- MnSn2(BO3)2 (C2/m): r2SCAN+U+rVV10 shifted to the HSE06 gap calculated onset above band gap 0.08 eV, onset of direct absorption at 10 per μm 3.30 eV, direct absorption at 589 nm 0.00 per μm, efficiency of an ideal solar cell 0.5 μm thick by direct absorption 8.2 %
- triclinic C10H6N2O4S (P-1): r2SCAN+rVV10 shifted to the HSE06 gap calculated onset above band gap 0.06 eV, onset of direct absorption at 10 per μm 3.03 eV, direct absorption at 589 nm 0.00 per μm, efficiency of an ideal solar cell 0.5 μm thick by direct absorption 10.7 %
- tetragonal BiAl2As (I-42d): r2SCAN shifted to the HSE06 gap+SOC calculated onset above band gap 0.17 eV, onset of direct absorption at 10 per μm 2.23 eV, direct absorption at 589 nm 5.5 per μm, efficiency of an ideal solar cell 0.5 μm thick by direct absorption 27.1 %
- rhombohedral RhBa4O6 (R-3c): r2SCAN shifted to the HSE06 gap calculated onset above band gap 0.06 eV, onset of direct absorption at 10 per μm 1.63 eV, direct absorption at 589 nm 2.3 per μm, efficiency of an ideal solar cell 0.5 μm thick by direct absorption 24.4 %
- rhombohedral VTlRb2I6 (R-3): r2SCAN+U+rVV10 shifted to the HSE06 gap calculated onset above band gap 0.16 eV, onset of direct absorption at 10 per μm 2.85 eV, direct absorption at 589 nm 2.7 per μm, efficiency of an ideal solar cell 0.5 μm thick by direct absorption 20.7 %
- Ca2RuIrO6 (C2/m): r2SCAN shifted to the HSE06 gap calculated onset above band gap 0.28 eV, onset of direct absorption at 10 per μm 1.81 eV, direct absorption at 589 nm 16 per μm, efficiency of an ideal solar cell 0.5 μm thick by direct absorption 23.6 %
- monoclinic V2Ti4O9 (Cc): r2SCAN+U shifted to the HSE06 gap calculated onset above band gap 0.10 eV, onset of direct absorption at 10 per μm 1.69 eV, direct absorption at 589 nm 33 per μm, efficiency of an ideal solar cell 0.5 μm thick by direct absorption 27.9 %
- monoclinic Bi2Rb2S3F2 (C2/m): r2SCAN+rVV10 shifted to the HSE06 gap calculated onset above band gap 0.03 eV, onset of direct absorption at 10 per μm 2.90 eV, direct absorption at 589 nm 0.00 per μm, efficiency of an ideal solar cell 0.5 μm thick by direct absorption 18.7 %
- DyP5 (P21/m): r2SCAN shifted to the HSE06 gap (remark: 4f levels left out) calculated onset above band gap 0.72 eV, onset of direct absorption at 10 per μm 2.30 eV, direct absorption at 589 nm 7.8 per μm, efficiency of an ideal solar cell 0.5 μm thick by direct absorption 10.8 %
- monoclinic ZnTeI (C2/m): r2SCAN+rVV10 shifted to the HSE06 gap calculated onset above band gap 0.78 eV, onset of direct absorption at 10 per μm 3.29 eV, direct absorption at 589 nm 0.039 per μm, efficiency of an ideal solar cell 0.5 μm thick by direct absorption 8.5 %
- orthorhombic ordered InSe0.75S0.25 (Pmn21): r2SCAN+rVV10 shifted to the HSE06 gap calculated onset above band gap 0.65 eV, onset of direct absorption at 10 per μm 2.24 eV, direct absorption at 589 nm 2.1 per μm, efficiency of an ideal solar cell 0.5 μm thick by direct absorption 14.8 %
- monoclinic CdAgBaCl6 (C2): r2SCAN+rVV10 shifted to the HSE06 gap calculated onset above band gap 0.11 eV, onset of direct absorption at 10 per μm 2.58 eV, direct absorption at 589 nm 1.5 per μm, efficiency of an ideal solar cell 0.5 μm thick by direct absorption 18.8 %
- monoclinic MoV2O8 (Cm): r2SCAN+rVV10 shifted to the HSE06 gap calculated onset above band gap 0.53 eV, onset of direct absorption at 10 per μm 3.31 eV, direct absorption at 589 nm 0.00 per μm, efficiency of an ideal solar cell 0.5 μm thick by direct absorption 6.2 %
- triclinic Ti5Fe11O24 (P1): r2SCAN+U shifted to the HSE06 gap calculated onset above band gap 0.07 eV, onset of direct absorption at 10 per μm 1.77 eV, direct absorption at 589 nm 3.6 per μm, efficiency of an ideal solar cell 0.5 μm thick by direct absorption 29.1 %
- trigonal PuInCaBr6 (P-31c): r2SCAN+rVV10 shifted to the HSE06 gap calculated onset above band gap 0.22 eV, onset of direct absorption at 10 per μm 4.92 eV, direct absorption at 589 nm 0.00 per μm, efficiency of an ideal solar cell 0.5 μm thick by direct absorption 5.0 %
- triclinic MoCa2N3 (P-1): r2SCAN shifted to the HSE06 gap calculated onset above band gap 0.17 eV, onset of direct absorption at 10 per μm 2.59 eV, direct absorption at 589 nm 1.6 per μm, efficiency of an ideal solar cell 0.5 μm thick by direct absorption 19.7 %
- orthorhombic ordered W0.5Mo0.5Te2 (Cmm2): r2SCAN shifted to the HSE06 gap+SOC calculated onset above band gap 0.07 eV, onset of direct absorption at 10 per μm 1.68 eV, direct absorption at 589 nm 25 per μm, efficiency of an ideal solar cell 0.5 μm thick by direct absorption 30.4 %
- triclinic C14H11F6N2OP (P-1): r2SCAN+rVV10 shifted to the HSE06 gap calculated onset above band gap 0.05 eV, onset of direct absorption at 10 per μm 2.93 eV, direct absorption at 589 nm 0.00 per μm, efficiency of an ideal solar cell 0.5 μm thick by direct absorption 5.6 %
- tetragonal BiNa2SbSe4 (I-4m2): r2SCAN+rVV10 shifted to the HSE06 gap calculated onset above band gap 0.09 eV, onset of direct absorption at 10 per μm 0.47 eV, direct absorption at 589 nm 46 per μm, efficiency of an ideal solar cell 0.5 μm thick by direct absorption 6.5 %
- YMoN3 (P21/m): r2SCAN shifted to the HSE06 gap calculated onset above band gap 0.15 eV, onset of direct absorption at 10 per μm 2.69 eV, direct absorption at 589 nm 1.5 per μm, efficiency of an ideal solar cell 0.5 μm thick by direct absorption 20.8 %
- SrAs (P-62m): r2SCAN+rVV10 shifted to the HSE06 gap calculated onset above band gap 1.32 eV, onset of direct absorption at 10 per μm 2.43 eV, direct absorption at 589 nm 2.3 per μm, efficiency of an ideal solar cell 0.5 μm thick by direct absorption 6.1 %
- monoclinic NpLaTl2Se4 (P2/m): r2SCAN+rVV10 shifted to the HSE06 gap calculated onset above band gap 0.04 eV, onset of direct absorption at 10 per μm 2.61 eV, direct absorption at 589 nm 7.1 per μm, efficiency of an ideal solar cell 0.5 μm thick by direct absorption 21.3 %
- monoclinic V2PdO6 (C2/c): r2SCAN shifted to the HSE06 gap calculated onset above band gap 0.57 eV, onset of direct absorption at 10 per μm 2.93 eV, direct absorption at 589 nm 0.013 per μm, efficiency of an ideal solar cell 0.5 μm thick by direct absorption 10.6 %
- monoclinic TiMnO4 (P21/c): r2SCAN+U shifted to the HSE06 gap calculated onset above band gap 0.55 eV, onset of direct absorption at 10 per μm 3.07 eV, direct absorption at 589 nm 0.00 per μm, efficiency of an ideal solar cell 0.5 μm thick by direct absorption 5.8 %
- orthorhombic SnScAuSe3 (Pnma): r2SCAN+rVV10 shifted to the HSE06 gap calculated onset above band gap 1.06 eV, onset of direct absorption at 10 per μm 1.62 eV, direct absorption at 589 nm 31 per μm, efficiency of an ideal solar cell 0.5 μm thick by direct absorption 1.8 %
- orthorhombic MgSrRaP2 (Cmc21): r2SCAN+rVV10 shifted to the HSE06 gap calculated onset above band gap 0.31 eV, onset of direct absorption at 10 per μm 2.60 eV, direct absorption at 589 nm 2.2 per μm, efficiency of an ideal solar cell 0.5 μm thick by direct absorption 20.2 %
- orthorhombic VCoMg14O16 (Pmmm): r2SCAN+U shifted to the HSE06 gap calculated onset above band gap 0.02 eV, onset of direct absorption at 10 per μm 2.48 eV, direct absorption at 589 nm 0.00 per μm, efficiency of an ideal solar cell 0.5 μm thick by direct absorption 4.0 %
- Cs2Cu2PaS4 (C2/m): r2SCAN+rVV10 shifted to the HSE06 gap calculated onset above band gap 0.22 eV, onset of direct absorption at 10 per μm 1.75 eV, efficiency of an ideal solar cell 0.5 μm thick by direct absorption 26.4 %
- triclinic C18H28CuN6O10 (P-1): r2SCAN+rVV10 shifted to the HSE06 gap calculated onset above band gap 0.03 eV, onset of direct absorption at 10 per μm 4.72 eV, direct absorption at 589 nm 0.00 per μm, efficiency of an ideal solar cell 0.5 μm thick by direct absorption 6.2 %